DFT results

With WC, we obtain for NiCu2Zn (space group P4/mmm, No. 123) an average DOS within approximately ±0.2 eV of the Fermi level of 0.280 states/eV per atom.

Calculations on MgGaSn4 (space group P21/c) with r2SCAN meta-GGA yield a L* (CIELAB colour) of 93, a CIE a* of 0.00, a b* (CIELAB color) of 0.00 and a CIELAB chroma C* of 0.00.

With r²SCAN with HSE06 band edges, we obtain for a Mg-on-Zn substitution in wurtzite ZnO (under the most favorable growth conditions for the defect) an E_form (EF at midgap) of 0.10 eV.

With PBEsol0, we obtain for LiYTi2O6 (space group R3, No. 146) (uniaxial [11-20] strain of +0.5%) a calculated minimum direct energy gap of 5.575 eV.